Computed values

Al3 As2 Cu1 Te2 (P4̄m2, no. 115)
functional: r²SCAN+D3(BJ)-ATM
lowest Γ-point phonon frequency excluding acoustic modes (imaginary reported as negative): 53.73 cm⁻¹

K3Cu3P2 (R-3m)
functional: WC
lowest Γ-point phonon frequency excluding acoustic modes (imaginary reported as negative): 86.31 cm⁻¹

Br2 I1 Sc1 (C2/m, no. 12), at the lattice parameters of TlBr₂I
functional: r²SCAN+rVV10
lowest Γ-point phonon frequency excluding acoustic modes (imaginary reported as negative): -174.4 cm⁻¹

monoclinic Ag₂CO₃, 10 GPa
functional: r2SCAN
lowest Γ-point phonon frequency excluding acoustic modes (imaginary reported as negative): 27.92 cm⁻¹

KTlPb₂Br₆ (potassium thallium lead bromide) (R3, no. 146), at the lattice parameters of KTlSn₂Br₆
functional: HSE06
lowest Γ-point phonon frequency excluding acoustic modes (imaginary reported as negative): 26.23 cm⁻¹

LaPtI (lanthanum platinum iodide) (P3̄m1, no. 164), +0.75% isotropic strain within the (0001) plane
functional: rev-vdW-DF2
lowest Γ-point phonon frequency excluding acoustic modes (imaginary reported as negative): 44.73 cm⁻¹

Sr₂Au₃Si (strontium gold silicide) (R3̄m, no. 166)
functional: HSE06
lowest Γ-point phonon frequency excluding acoustic modes (imaginary reported as negative): 20.58 cm⁻¹

CaF₂ (calcium fluoride) (P6̄2m, no. 189)
functional: PBEsol
lowest Γ-point phonon frequency excluding acoustic modes (imaginary reported as negative): 71.90 cm⁻¹
mean high-frequency relative permittivity: 2.510
polarization-averaged long-wavelength refractive index: 1.584
birefringence n_∥ − n_⊥ relative to the optic axis: -0.017
lab value: CaF2 (Fm-3m): electronic permittivity 2.04, size of the birefringence 0.0025 (evaporated film, from columnar microstructure, optic axis normal to film); CaF2 (fluorite, Fm-3m): refractive index 1.43 (at 1000 nm)

Cd4 S2 Se1 Te1 (Cm, no. 8)
functional: PBEsol
lowest Γ-point phonon frequency excluding acoustic modes (imaginary reported as negative): 29.21 cm⁻¹

CsGaS2 (C2)
functional: r2SCAN
lowest Γ-point phonon frequency excluding acoustic modes (imaginary reported as negative): 27.41 cm⁻¹
mean high-frequency relative permittivity: 3.228
polarization-averaged long-wavelength refractive index: 1.797

H4 I1 N1 (Imm2, no. 44), at the lattice parameters of NH₄At
functional: PBEsol
lowest Γ-point phonon frequency excluding acoustic modes (imaginary reported as negative): -84.10 cm⁻¹
mean high-frequency relative permittivity: 2.828
polarization-averaged long-wavelength refractive index: 1.681
lab value: unstrained H4 I1 N1 (Fm-3m): refractive index 1.703 (single crystal, at 589 nm, 298 K)

YGaSe2 (R-3m)
functional: PBEsol
lowest Γ-point phonon frequency excluding acoustic modes (imaginary reported as negative): 72.17 cm⁻¹

AgZnInS₃ (silver zinc indium sulfide) (Cm, no. 8), at the lattice parameters of AgCdInS₃
functional: PET-OMat-S (machine-learned potential)
lowest Γ-point phonon frequency excluding acoustic modes (imaginary reported as negative): 44.08 cm⁻¹

AgCu₂Sn₂ intermetallic (P6̄m2, no. 187)
functional: PBEsol
lowest Γ-point phonon frequency excluding acoustic modes (imaginary reported as negative): -49.41 cm⁻¹

Mn5 S1 Se3 Te1 (R3m, no. 160), at the lattice parameters of Zn₅SSe₃Te
functional: PBEsol
lowest Γ-point phonon frequency excluding acoustic modes (imaginary reported as negative): 21.32 cm⁻¹

Sc2HfGa (P4/mmm)
functional: HSE06
lowest Γ-point phonon frequency excluding acoustic modes (imaginary reported as negative): 100.7 cm⁻¹